{"compound": "a-(Nb2O5)0.339(Ta2O5)0.236(TiO2)0.425", "method": "r2SCAN+rVV10", "remark": "a learned potential made the glass", "vibrational entropy at 300 K [k_B per atom]": 2.32, "zero-point energy [meV/atom]": 72.4}
{"compound": "Ba2 In2 Sr3", "space_group": "C2/m", "method": "DFT-r2SCAN", "energy above hull [meV/atom]": 48, "cohesive energy [eV/atom]": 2.38, "states at Fermi level [per eV per atom]": 0.48, "unenhanced Sommerfeld coefficient [mJ/(mol K²)]": 7.91, "density [g/cm³]": 4.07}
{"compound": "Ge2 Mg1 Mn1 Ni4", "space_group": "Fd-3m", "method": "a learned potential, quasi-harmonic to first order, at constant pressure, on a structure that the potential relaxed and DFT didn't", "heat capacity at constant pressure at 300 K by a learned potential [J/(mol K)]": 193.6}
{"compound": "Mg2CuGe2", "space_group": "C2/m", "method": "DFT-r2SCAN", "energy above hull [meV/atom]": 72, "cohesive energy [eV/atom]": 3.17, "states at Fermi level [per eV per atom]": 0.24, "unenhanced Sommerfeld coefficient [mJ/(mol K²)]": 2.85, "density [g/cm³]": 4.87}
{"compound": "Co3FeNi2", "space_group": "P3m1", "method": "PBEsol+DMFT", "electronic heat capacity coefficient γ [mJ/(mol K²)]": 71.16}
{"compound": "Nb1 Pt1 S2 Se2", "space_group": "Pm", "method": "PBEsol+DMFT", "electronic heat capacity coefficient γ [mJ/(mol K²)]": 7.482}
{"compound": "a-Ga2O3–In2O3–ZnO (31.2 mol% Ga2O3, 25 mol% In2O3, 43.8 mol% ZnO)", "method": "r2SCAN+rVV10", "remark": "a learned potential made the glass", "vibrational entropy at 300 K [k_B per atom]": 2.61, "zero-point energy [meV/atom]": 63.8}
{"compound": "Cu1 Rh1 Ti1", "space_group": "C2/c", "method": "DFT-r2SCAN", "energy above hull [meV/atom]": 44, "cohesive energy [eV/atom]": 5.18, "states at Fermi level [per eV per atom]": 0.43, "unenhanced Sommerfeld coefficient [mJ/(mol K²)]": 3.03, "density [g/cm³]": 8.58}
{"compound": "Al5 Pt2 Y1", "space_group": "Immm", "method": "DFT-r2SCAN", "energy above hull [meV/atom]": 86, "cohesive energy [eV/atom]": 5.11, "states at Fermi level [per eV per atom]": 0.26, "unenhanced Sommerfeld coefficient [mJ/(mol K²)]": 4.96, "density [g/cm³]": 7.15, "formation energy with spin-orbit coupling [eV/atom]": -0.920}
{"compound": "Al1 Co2 La2 Si1", "space_group": "P4mm", "method": "PBEsol+DMFT", "electronic heat capacity coefficient γ [mJ/(mol K²)]": 11.718}
{"compound": "C4 Ni3 O12 Sr1", "space_group": "R32", "method": "r2SCAN+U", "isochoric heat capacity (50 K) [J/(mol K)]": 46, "isochoric heat capacity (100 K) [J/(mol K)]": 138, "isochoric heat capacity (200 K) [J/(mol K)]": 248, "isochoric heat capacity (298 K) [J/(mol K)]": 310, "isochoric heat capacity (600 K) [J/(mol K)]": 412, "isochoric heat capacity (1000 K) [J/(mol K)]": 460}
{"compound": "Mg2Cu5Ga4", "space_group": "Fmmm", "method": "DFT-r2SCAN", "energy above hull [meV/atom]": 103, "cohesive energy [eV/atom]": 3.21, "states at Fermi level [per eV per atom]": 0.27, "unenhanced Sommerfeld coefficient [mJ/(mol K²)]": 6.9, "density [g/cm³]": 6.16}
{"compound": "BaZnSb2", "space_group": "Pnma", "method": "r2SCAN+rVV10", "energy above hull [meV/atom]": 0.0, "cohesive energy [eV/atom]": 3.13, "states at Fermi level [per eV per atom]": 0.07, "unenhanced Sommerfeld coefficient [mJ/(mol K²)]": 0.68, "density [g/cm³]": 6.17, "formation energy with spin-orbit coupling [eV/atom]": -0.758, "experiment": "BaZnSb2 (SrZnBi2 type, I4/mmm): density = 6.12 g/cm³ (single crystal, X-ray density, X-ray diffraction)"}
{"compound": "Bi4 Ca1 Cu3 O12", "space_group": "Im-3", "method": "DFT-r2SCAN", "energy above hull [meV/atom]": 123, "cohesive energy [eV/atom]": 3.99, "states at Fermi level [per eV per atom]": 0.10, "unenhanced Sommerfeld coefficient [mJ/(mol K²)]": 5.0, "density [g/cm³]": 7.90, "formation energy with spin-orbit coupling [eV/atom]": -1.044}
{"compound": "Ga2 Pd1 Rh1 Ti2", "space_group": "P-6m2", "method": "PBEsol+DMFT", "electronic heat capacity coefficient γ [mJ/(mol K²)]": 8.178}
{"compound": "Ga1 Li4 Mg1", "space_group": "P6/mmm", "method": "DFT-r2SCAN", "energy above hull [meV/atom]": 2, "cohesive energy [eV/atom]": 1.99, "states at Fermi level [per eV per atom]": 0.35, "unenhanced Sommerfeld coefficient [mJ/(mol K²)]": 4.92, "density [g/cm³]": 1.97}
{"compound": "Fe1 Mn1 Na1 S3", "space_group": "P2_1/m", "method": "DFT-r2SCAN", "energy above hull [meV/atom]": 40, "cohesive energy [eV/atom]": 3.92, "states at Fermi level [per eV per atom]": 0.20, "unenhanced Sommerfeld coefficient [mJ/(mol K²)]": 2.88, "density [g/cm³]": 3.11}
{"compound": "As2 Ba1 Cr1 Ni1", "space_group": "I-4m2", "system": "at 16 GPa", "method": "PBEsol+DMFT", "electronic heat capacity coefficient γ [mJ/(mol K²)]": 21.665}
{"compound": "Cu1 Ge1 Rh1 Ru1", "space_group": "F-43m", "method": "DFT-r2SCAN", "energy above hull [meV/atom]": 91, "cohesive energy [eV/atom]": 5.07, "states at Fermi level [per eV per atom]": 0.98, "unenhanced Sommerfeld coefficient [mJ/(mol K²)]": 9.20, "density [g/cm³]": 10.83}
{"compound": "Hf1 S8 Zr3", "space_group": "R-3m", "method": "r2SCAN+rVV10", "isochoric heat capacity (50 K) [J/(mol K)]": 61, "isochoric heat capacity (100 K) [J/(mol K)]": 146, "isochoric heat capacity (200 K) [J/(mol K)]": 240, "isochoric heat capacity (298 K) [J/(mol K)]": 270, "isochoric heat capacity (600 K) [J/(mol K)]": 292, "isochoric heat capacity (1000 K) [J/(mol K)]": 296}
{"compound": "TaNi", "space_group": "P4/nmm", "method": "PBEsol+DMFT", "electronic heat capacity coefficient γ [mJ/(mol K²)]": 2.868}
{"compound": "Ba2 Mn2 O5", "space_group": "Imma", "method": "r2SCAN+U", "vibrational entropy (50 K) [J/(mol K)]": 20.7, "vibrational entropy (100 K) [J/(mol K)]": 68.4, "vibrational entropy (200 K) [J/(mol K)]": 162.9, "vibrational entropy (298 K) [J/(mol K)]": 235.8, "vibrational entropy (600 K) [J/(mol K)]": 380.7, "vibrational entropy (1000 K) [J/(mol K)]": 492.3}
{"compound": "NiAs-type barium monoxide (BaO)", "method": "DFT-r2SCAN", "entropy at 298.15 K [J/(mol K)]": 67.60, "experiment": "BaO (cubic, Fm-3m): standard entropy = 70 J/(mol K)"}
{"compound": "La3 Si8 Th1", "space_group": "P6/mmm", "method": "r2SCAN, harmonic", "ratio of the lowest phonon gap's upper edge to its lower (1 if there is no gap) by r2SCAN": 1, "zero-point energy by r2SCAN [meV per atom]": 36.3, "vibrational entropy at 298 K by r2SCAN [J/(mol K)]": 378}